Computed values

With DFT (r2SCAN), we obtain for the (2 1 0) surface plane of RhAsTe in P2₁3, #198 (remark: may be polar) a surface energy per unit area of 1.20 J m-2.
Calculations on ScMgFe₄ in F4̄3m, #216 with r2SCAN + SOC yield a Sc orbital moment for magnetization along the a axis of -0.003 μ_B and a Fe orbital moment for magnetization along the a axis of 0.039 μ_B.
With DFT (r2SCAN), we obtain for the (1 1 2) surface plane of Ca₂Pt₄Ge₃Si in P4̄m2, #115 (outermost layer PtGe, subsurface Ca₂Pt₂GeSi) a surface energy per unit area of 0.96 J m-2.
Calculations on Na₂CaPuCl₈ in P2/m, #10 with r2SCAN+U yield a mean Bader atomic volume of sodium of 9.6 Å³, a mean Bader atomic volume of calcium of 13.6 Å³, a mean Bader atomic volume of plutonium of 18.1 Å³ and a mean Bader atomic volume of chlorine of 35.6 Å³.
With HISS, we obtain for the neutral hafnium vacancy (site 1 of 2) in TiHf₂NbO₈ in P1, #1 (36-atom host supercell) a total magnetization of the cell of 1 μ_B and a largest single-site spin moment (m_max) of 0.659 μ_B.
Calculations on La₄YSe₇ in Cm, #8 with r2SCAN+rVV10 yield an avg. Bader charge (La) of 1.80 e, an avg. Bader charge (Y) of 1.91 e and an avg. Bader charge (Se) of -1.30 e.
With DFT (r2SCAN), we obtain for Hf₂Cu₂Zn in P4/mbm, #127 an imaginary part of the interband dielectric function at 0.5 eV of 39, an imaginary part of the interband dielectric function at 0.75 eV of 40, an imaginary part of the interband dielectric function at 1 eV of 31, an imaginary part of the interband dielectric function at 1.25 eV of 26, an imaginary part of the interband dielectric function at 1.5 eV of 24 and an imaginary part of the interband dielectric function at 2 eV of 19.
Calculations on the thulium vacancy in Na₃Tm₂InSe₆ in C2/m, #12 with r2SCAN+rVV10 with HSE06 band edges (remark: further charges may be stable) yield a zero-phonon line for electron capture in charge state -2 of 0.99 eV, a relaxation energy for electron capture in charge state -2 of 0.40 eV, a mean phonon energy of the q → q − 1 electron-capture transition with q = -2 of 18 meV, a lower bound on the HR factor for electron capture at charge -2 of 21.4, a classical nonradiative multiphonon (NMP) barrier for electron capture in charge state -2 of 0.22 eV and a luminescence band maximum for radiative capture of an electron by the defect with charge -2 of 0.59 eV.
Calculations on Y₃RhO in Cmcm, #63 with DFT (r2SCAN) yield a number of electrons per f.u. not assigned to any atom of 0.10.
Calculations on Cs2RbTlCl4 in I4/mmm with r2SCAN+D3(BJ)-ATM yield a volume per atom of 38.3 Å³/atom.
With DFT (r2SCAN), we obtain for Ba₂CuAu₆In in C2/m, #12 a 5s orbital population per In atom (occupied states) of 1.4, an indium 5s band centre (filled states only, Fermi level at zero) of -6.17 eV, a 5p orbital population per In atom (occupied states) of 2.7 and an indium 5p band centre (filled states only, Fermi level at zero) of -3.04 eV.
Calculations on RuPt₃Al₄ in P4/mmm, #123 with hybrid DFT (HSE06) yield a formation energy of -1.10 eV/atom.
Calculations on La₃Mg₂Al in P4/mmm, #123 with DFT (r2SCAN) yield a d ln M/d ln V of 2.88 and a hydrostatic bulk modulus of 37.2 GPa.
Calculations on Sc₆IrSe₂ in P6̄2m, #189 with DFT (r2SCAN) yield an imaginary part of the interband dielectric function at 3 eV of 11 and an imaginary part of the interband dielectric function at 5 eV of 8.2.
With HSE06 + SOC, we obtain for holes in the valence band of Li₅NbO₅ in C2/c, #15 a Seebeck coefficient (1e+18 cm⁻³ doping, 300 K) of 764 uV/K, a Seebeck coefficient (1e+19 cm⁻³ doping, 300 K) of 566 uV/K, a Seebeck coefficient (1e+20 cm⁻³ doping, 300 K) of 368 uV/K and a Seebeck coefficient (1e+21 cm⁻³ doping, 300 K) of 173 uV/K.
Calculations on KAgTeF6 in P3 with r2SCAN shifted to the HSE06 gap yield a real part of the refractive index at 589 nm with the electric field perpendicular to c of 1.67 and a refractive index nc at 589 nm of 1.59.
With hybrid DFT (HSE06), we obtain for B₂TeF₆ in P2₁, #4 a theoretical energy gap of 2.38 eV.
Calculations on the tantalum-zirconium pair (Ta_Hf–Zr_Hf) in monoclinic HfO₂ in P2₁/c, #14 with DFT (r2SCAN) yield a binding energy of the complex (energy cost of separating the pair) for Ta_Hf⁺ + Zr_Hf⁰ -> (Ta_Hf–Zr_Hf)⁺ of 0.01 eV, a binding energy of the complex (energy cost of separating the pair) for Ta_Hf⁰ + Zr_Hf⁰ -> (Ta_Hf–Zr_Hf)⁰ of 0.03 eV and a binding energy of the complex (energy cost of separating the pair) for Ta_Hf⁻ + Zr_Hf⁰ -> (Ta_Hf–Zr_Hf)⁻ of 0.05 eV.
With r2SCAN+rVV10, we obtain for titanium trisulfide (001) (P2₁/m)/silicon(111) (Fd3̄m) a shortest nearest-neighbor distance across the interface of 2.21 Å.
With DFT (r2SCAN), we obtain for La₂YCo₂B₂N₃ in I4/mmm, #139 a N(EF) of 0.24 per eV per atom.
With DFT-PBEsol, we obtain for B₄P₃Bi in I4̄2m, #121 a formation energy of -0.03 eV/atom.
With DFT-PBEsol, we obtain for 4H-SiC ((101̄0) biaxial strain, ε = +1%) a min. optical phonon freq. at Γ (imag. as negative) of 186.9 cm^-1, an isotropic average of the lattice thermal conductivity tensor at 300 K of 357.7 W/m·K, a κL (⊥ c, 300 K) of 383.9 W/m·K, a κL,c(300 K) of 305.4 W/m·K and a mean phonon thermal conductivity κph at 300 K, excluding phonon-isotope scattering of 400.1 W/m·K. When SiC (4H, P63mc) is measured, the thermal conductivity is 4.9 W/(cm K) (very high purity, lightly n-type). When unstrained SiC (4H, P63mc) is measured, the thermal conductivity is 471 W/(m K) (single crystal, in the basal plane, 300 K, semi-insulating) and the thermal conductivity is 324 W/(m K) (single crystal, along c, 300 K, semi-insulating).
Calculations on MoCr₂Si₆ in C222, #21 (at a temperature of 600 K) with DFT (r2SCAN) yield a frequency below which phonons contribute 50% of κL in 100 nm grains of 161 cm^-1 and a frequency below which phonons contribute 90% of κL in 100 nm grains of 310 cm^-1.
Calculations on LaCo2Ga in Pmma with DFT (r2SCAN) yield a ρλ figure of merit along the worst transport axis of 40.1 ×10⁻¹⁶ Ω m².
Calculations on BaCu₃ in Pmmn, #59 with DFT (r2SCAN) yield a volume per atom of 21.3 Å³/atom.
Calculations on BaPtO₃ in P6₃cm, #185 with DFT (r2SCAN) yield a band gap pressure coefficient of 6.1 meV/GPa, a theoretical derivative of the band gap with respect to ln V of -0.46 eV, a theoretical dE_g^dir/d ln V of -1.21 eV and a hydrostatic bulk modulus of 75.0 GPa.
With r2SCAN+U, we obtain for Ba₃MnTi₂O₉ in P6₃mc, #186 a nearest-neighbour Mn–O distance of 1.87 Å, a nearest-neighbour Ti–O distance of 1.89 Å and a nearest-neighbour Ba–O distance of 2.75 Å.
Calculations on holes in SnPO3F in P21/c with r2SCAN + SOC yield a maximum power factor divided by relaxation time at 600 K of 19 ×10¹⁰ W/(m K² s) and a maximum power factor divided by relaxation time at 900 K of 28 ×10¹⁰ W/(m K² s).
Calculations on monolayer BiOBr on TiN(110) with r2SCAN+rVV10 (remark: the sheet didn't stay whole) yield an unrelaxed separation energy per unit area of 1.087 J m-2, an interface distance d of 2.528 Å, a work function Φ of the contact of 3.079 eV and a vacuum level shift on adding the 2D layer of 1.081 eV.
Calculations on NbNiRhZn in F4̄3m, #216 with DFT (r2SCAN) yield a mean Bader atomic volume of niobium of 13.1 Å³, a mean Bader atomic volume of nickel of 13.1 Å³, a mean Bader atomic volume of rhodium of 17.9 Å³ and a mean Bader atomic volume of zinc of 11.9 Å³.
Calculations on the (1 1 0) surface plane of Sr₃CaMn₂O₈ in P4mm, #99 (outermost layer half a plane of O, subsurface Sr₃CaMn₂O₄, from the bulk band edges) with hybrid DFT (HSE06) yield a surface ionization potential (IP) of 6.62 eV.
Calculations on niobium replacing silicon in BeSiAsP in I2₁2₁2₁, #24 (Δμ at the growth limit of lowest defect ΔHf) with r2SCAN with HSE06 band edges yield an energy of defect formation with the Fermi level at the gap centre of 2.58 eV.